According to DFT (r2SCAN), a vacancy of O next to a vacancy of O in alpha-quartz SiO2 in P3221 has a metastable donor level (+/0) above E$_{v}$ of 1.33 eV.
According to hybrid DFT (HSE06), a substitutional F impurity at the O site paired with a vacancy on the O sublattice in cubic scandium(III) oxide in Ia-3, cubic has a metastable triple acceptor level (2-/3-) above E$_{v}$ of 5.56 eV and a metastable triple acceptor level (2-/3-) below E$_{c}$ of 0.14 eV.
According to DFT (r2SCAN), a substitutional Al impurity at the Zr site paired with a substitutional Mg impurity at the Zr site in m-zirconium oxide has a metastable triple acceptor level (2-/3-) above E$_{v}$ of 0.97 eV.
According to DFT (r2SCAN), an O antisite on the N site paired with the H interstitial in sinoite (disilicon dinitride oxide) (remark: O_N–H_i(+2) is lower with its parts further apart) has a metastable double donor level (2+/+) above E$_{v}$ of 2.49 eV.
At the hybrid DFT (HSE06) level, Li on Ga's site next to N on O's site in beta-Ga2O3 in C2/m shows a metastable transition level (4+/3+) above E$_{v}$ of 0.54 eV, a metastable transition level (4+/3+) below E$_{c}$ of 3.64 eV, a metastable acceptor level (0/-) above E$_{v}$ of 2.69 eV, a metastable acceptor level (0/-) below E$_{c}$ of 1.50 eV, a metastable double acceptor level (-/2-) above E$_{v}$ of 2.49 eV and a metastable double acceptor level (-/2-) below E$_{c}$ of 1.69 eV.
According to DFT (r2SCAN), a substitutional Li impurity at the Mg site paired with a substitutional N impurity at the O site in cubic magnesium monoxide (MgO) in Fm-3m, cubic has a metastable triple donor level (3+/2+) above E$_{v}$ of 0.37 eV, a metastable double donor level (2+/+) above E$_{v}$ of 0.64 eV and a metastable donor level (+/0) above E$_{v}$ of -0.22 eV.
According to DFT (r2SCAN), a substitutional F impurity at the O site paired with a substitutional P impurity at the Si site in hafnon (hafnium(IV) silicate) has a metastable double donor level (2+/+) above E$_{v}$ of 3.48 eV, a metastable donor level (+/0) above E$_{v}$ of 2.51 eV, a metastable acceptor level (0/-) above E$_{v}$ of 6.01 eV, a metastable double acceptor level (-/2-) above E$_{v}$ of 4.71 eV, a metastable triple acceptor level (2-/3-) above E$_{v}$ of 5.93 eV and a metastable transition level (3-/4-) above E$_{v}$ of 4.77 eV.
At the DFT (r2SCAN) level, a substitutional F impurity at the O site paired with a substitutional La impurity at the Hf site in monoclinic hafnium dioxide shows a metastable acceptor level (0/-) above E$_{v}$ of 4.76 eV and a metastable double acceptor level (-/2-) above E$_{v}$ of 4.70 eV.
At the DFT (r2SCAN) level, a substitutional C impurity at the Al site paired with a substitutional Zr impurity at the Al site in alpha-aluminium oxide (remark: C_Al–Zr_Al(0) has rearranged away from the named sites) shows a metastable donor level (+/0) above E$_{v}$ of 3.30 eV and a metastable acceptor level (0/-) above E$_{v}$ of 5.13 eV.
At the hybrid DFT (HSE06) level, a substitutional F impurity at the O site paired with a vacancy on the O sublattice in zircon-type ZrSiO$_{4}$ shows a metastable triple donor level (3+/2+) above E$_{v}$ of 4.28 eV, a metastable triple donor level (3+/2+) below E$_{c}$ of 2.18 eV, a metastable double donor level (2+/+) above E$_{v}$ of 2.36 eV, a metastable double donor level (2+/+) below E$_{c}$ of 4.10 eV, a metastable donor level (+/0) above E$_{v}$ of 5.52 eV and a metastable donor level (+/0) below E$_{c}$ of 0.94 eV.
At the DFT (r2SCAN) level, a Mg substitutional paired with a Mg substitutional in cubic carbon (C) in Fd-3m, cubic shows a metastable donor level (+/0) above E$_{v}$ of 0.86 eV, a metastable acceptor level (0/-) above E$_{v}$ of 1.69 eV and a metastable double acceptor level (-/2-) above E$_{v}$ of -0.30 eV.
At the DFT (r2SCAN) level, Bi on Si's site next to interstitial Cl in diamond cubic Si in Fd-3m (remark: Bi_Si–Cl_i(+2) is lower with its parts further apart) shows a metastable double donor level (2+/+) above E$_{v}$ of 0.41 eV.